DFT results

orthorhombic Ti2Si (Immm) / HSE (remark: doubtful: it includes the strain energy of another functional's geometry) / E_f -0.5 eV per atom
rhombohedral Sc2ON (R-3m) / r²SCAN / E_f -2.8 eV per atom
tetragonal SrFe2As2 (I4/mmm) / BLYP / E_f -0.5 eV per atom
tetragonal Zn5SeTe4 (I-4) / r2SCAN+rVV10 / E_f -0.6 eV per atom
C16H13N3O6S (P-1) / r2SCAN+rVV10 / E_f -0.2 eV per atom
monoclinic C6H4BClF3NO2 (C2/c) / r2SCAN+rVV10 / E_f -0.8 eV per atom
rhombohedral CrFeF6 (R-3) / HSE (remark: not the ground state) / E_f -2.9 eV per atom
monoclinic BaSiSe3 (C2/m) / r2SCAN+rVV10 / E_f -1.3 eV per atom
orthorhombic BaY2S4 (Cmcm) / r2SCAN+rVV10 / E_f -2.5 eV per atom
orthorhombic MoIr3 (Cmcm) / SevenNet-l3i5 (machine-learned potential) / E_f -0.4 eV per atom
orthorhombic K2AgBaBr5 (Cmc21) / r2SCAN+rVV10 / E_f -1.8 eV per atom
Cs2NaLiZn2O4 (Cm) / AM05 / E_f -1.4 eV per atom
trigonal TaSn2SSe5 (P3m1) / LDA (remark: doubtful: it includes the strain energy of another functional's geometry) / E_f -0.5 eV per atom
tetragonal La2Pt3CuSn4 (P-4m2) / r²SCAN / E_f -0.9 eV per atom
NaIrF6 (C2/m) / r²SCAN / E_f -2.1 eV per atom
tetragonal Li2Mg2AsP (P-4m2), 1 + 1 superlattice / LDA / E_f -0.8 eV per atom
trigonal Mg3Cd2ZnSe6 (P3m1) / MACE-MPA-0+D3(BJ) (machine-learned potential) / E_f -0.9 eV per atom
orthorhombic Ti4GaC2 (Pmma) / r²SCAN / E_f -0.6 eV per atom
orthorhombic ScHf3Ni2 (Pmc21) / r²SCAN / E_f -0.3 eV per atom
beta-LaSc3(BO3)4 / r²SCAN / E_f -3.3 eV per atom
tetragonal C29H32N4O4 (I-4) / r2SCAN+rVV10 / E_f -0.1 eV per atom
rhombohedral HfTi4S8 (R-3m) / r²SCAN / E_f -1.6 eV per atom
Ti4V2C3N3 (P3m1) / r²SCAN / E_f -1.3 eV per atom
K6Po2O (P-3m1) / r2SCAN+rVV10 / E_f -1.2 eV per atom